Calculated properties

Compound, Symmetry, Method, Remark, Result
Co₄Pt₅In, "P4/mmm, tetragonal", PBEsol, -, unit cell volume 137.9 Å³; number of atoms in the cell 10
Sr2IrGa7, P-4m2, r2SCAN, -, unit cell volume 201.1 Å³; number of atoms in the cell 10
ZrTiN₂, "R-3m, rhombohedral", PBEsol, -, unit cell volume (hexagonal axes) 126.6 Å³; number of formula units Z 3; volume per atom 10.55 Å³
NaLiZnSiSe₄, "Pc, monoclinic", PBEsol+D3(BJ), -, unit cell volume 375.7 Å³; number of formula units Z 2
lithium peroxide, "P-6m2, hexagonal", r2SCAN, -, unit cell volume 32.68 Å³; number of atoms in the cell 4; volume per atom 8.170 Å³
CaAl₂Te₄, "I422, tetragonal", r²SCAN+rVV10, -, unit cell volume (Z = 2) 440.3 Å³
ordered PbSe₀.₂₅S₀.₅Te₀.₂₅, "Pmmm, orthorhombic", r2SCAN, -, unit cell volume (8 atoms) 236.6 Å³; volume per atom 29.57 Å³
Hg6SeS5, P1, r²SCAN+D3(BJ), -, unit cell volume 294.2 Å³; number of atoms in the cell 12; volume per atom 24.52 Å³
Cu₅Mn₄O₈, "C2/m, monoclinic", r2SCAN, -, unit cell volume 435.5 Å³; number of atoms in the cell 34
Cs₃Nb₂AsSe₁₁, "Cc, monoclinic", r2SCAN, -, unit cell volume (Z = 4) 2242 Å³
Pb₂Mg₂SeSTe₂, "Pm, monoclinic", N12, -, unit cell volume 211.7 Å³; number of formula units Z 1; volume per atom 26.47 Å³
Ti₄CrSi₃, "I4/mcm, tetragonal", r2SCAN, -, unit cell volume (32 atoms) 465.3 Å³
CsW₃O₉, "P6/mmm, hexagonal", PET-OMat-S (machine-learned potential), -, unit cell volume (Z = 1) 191.6 Å³
B₅N₄P, "I-4, tetragonal", GFN1-xTB (tight binding), -, unit cell volume (Z = 2) 140.2 Å³; volume per atom 7.010 Å³
Sc₃Pd₅, "Cmmm, orthorhombic", r2SCAN, -, unit cell volume (16 atoms) 268.3 Å³; volume per atom 16.77 Å³
AlB₃P₂Sb₂, "Cmm2, orthorhombic", PBEsol, -, unit cell volume 267.9 Å³; number of atoms in the cell 16
HfZrTiS₆, "R3, rhombohedral", optB88-vdW, -, unit cell volume (hexagonal axes) 571.6 Å³; number of formula units Z 3
RaSrSb, "Pnma, orthorhombic", r²SCAN+rVV10, -, unit cell volume (12 atoms) 499.8 Å³
TaCrN₂, "P-3m1, trigonal", r2SCAN, doubtful, unit cell volume 40.31 Å³; number of formula units Z 1
ordered In₀.₅Ga₀.₅AlO₃, "R-3, rhombohedral", PBEsol, -, unit cell volume (hexagonal axes) 317.4 Å³; number of atoms in the cell 30
TaNbSe₅, "I4mm, tetragonal", LDA, -, unit cell volume 536.0 Å³; number of formula units Z 2
chalcopyrite ZnGeP2, I-42d, PET-MAD-S 1.6 (machine-learned potential), -, unit cell volume 319.8 Å³; number of atoms in the cell 16
Ca2RhAgN, P4/mmm, SG4, -, unit cell volume 93.70 Å³; number of atoms in the cell 5
MgCd4SeTe4, Imm2, HSE06, -, unit cell volume 670.4 Å³; number of formula units Z 2
Zn₃O₂Se, "P4₂/mnm, tetragonal", r²SCAN+rVV10, -, unit cell volume 366.7 Å³; number of formula units Z 4; volume per atom 15.28 Å³
CaMgB₁₂, "P4/mmm, tetragonal", r2SCAN, -, unit cell volume (Z = 1) 139.6 Å³
Hf₂Ni, "I4/mcm, tetragonal", r2SCAN, -, unit cell volume (12 atoms) 212.6 Å³
Ag₄Zn₂Ga, "Cmmm, orthorhombic", HSE03, -, unit cell volume 247.6 Å³; number of atoms in the cell 14; volume per atom 17.69 Å³
CCl₃F₃Sn, "C2/m, monoclinic", HSE06+D3, -, unit cell volume (Z = 4) 796.7 Å³
zinc-blende boron phosphide, -, r²SCAN+rVV10, -, unit cell volume (Z = 4) 92.77 Å³
PbMgSnTe₃, "Imm2, orthorhombic", HSE06, -, unit cell volume 373.1 Å³; number of atoms in the cell 12
Al₃AsSb₂, "P-3m1, trigonal", PET-MAD-S 1.6 (machine-learned potential), -, unit cell volume (Z = 1) 130.3 Å³; volume per atom 21.72 Å³